r2SCAN+rVV10 run on KGaGe4Se10 [I-4, no. 82] finished: shear modulus G = 6 GPa, Young's modulus = 16 GPa
r2SCAN run on MnZn5 [Cm] finished: bulk modulus = 90 GPa
HSE06 run on HgPbSSe [P63mc] finished: heat of formation = -0.30 eV atom⁻¹
r2SCAN+rVV10 shifted to the HSE06 gap run on Li3BaSr2BiSb2 [Amm2] finished: long-wavelength refractive index = 3.00, high-frequency dielectric constant ε∞ = 9.02, refractive index n (λ = 589 nm) = 3.92, static electronic birefringence = 0.008, Δn(589 nm) = 0.052, direct absorption onset at α = 1 μm⁻¹ = 1.61 eV
r2SCAN run on Ti2MoCu [Fm-3m] finished: atomic volume = 14.9 Å^3/atom
r2SCAN run on YGeSi [Cmcm, no. 63] finished: EFG tensor eigenvalue Vzz for Y = -1.68 ×10²¹ V/m², η of the EFG at Y = 0.42, EFG tensor eigenvalue Vzz for Ge = -16.5 ×10²¹ V/m², η of the EFG at Ge = 0.09, size of the Ge NMR quadrupolar coupling CQ = 78.3 MHz, Ge NQR frequency ν_NQR (highest line) = 13.0 MHz
AM05 run on BaTi2P2 [I4/mmm, no. 139] finished: electronic DOS in a window of about ±0.2 eV centered on the Fermi energy = 0.872 states/eV per atom
r2SCAN+rVV10 run on C14H32MgN10O16 [P-1, no. 2] finished: atomic volume = 8.5 Å^3/atom
r2SCAN run on Sc4BiAsSe2 [P2/m, no. 10] finished: N(EF) = 0.48 per eV per atom
PBEsol run on TaNb3AsBi3 [Pmm2, no. 25], +2.4% uniaxial strain along [010], other dimensions held (remark: without LO-TO splitting) finished: highest Γ-point phonon frequency = 234 cm-1
r2SCAN run on Ba5Ca2 [I4/mmm] finished: energy above hull (E_hull) = 8 meV atom⁻¹, cohesive energy = 2.04 eV atom⁻¹, mass density = 3.06 g/cm³
r2SCAN run on Nb4Mn2Ge [P6/mmm, no. 191] finished: atomic volume = 16.0 Å^3/atom
r2SCAN shifted to the HSE06 gap with spin–orbit coupling run on HgZn2Te3 [Cc] finished: computed energy difference ΔE (absorption onset minus band gap) = 0.00 eV, direct absorption onset at α = 10 μm⁻¹ = 2.39 eV, optical absorption coefficient for vertical transitions at a wavelength of 589 nm = 5.5 per μm, ideal solar cell efficiency for a 0.5 μm thick absorber with direct absorption only = 27.9 %
r2SCAN+D3(BJ) run on LiInI4O12 [P-1, no. 2], 2D form, 2 layers finished: surface electron affinity (EA) = 3.43 eV
r2SCAN run on CaCd2ZnSe4 [R3m, no. 160], at 1 GPa finished: frequency of the lowest Γ-point optical mode (negative values denote imaginary frequencies) = 12.98 cm-1
HSE06 run on (100)-oriented cation-ordered rock-salt lithium orthoniobate surface, Li3O3-terminated, with NbO beneath, from the bulk band edges finished: VBM depth below vacuum = 7.29 eV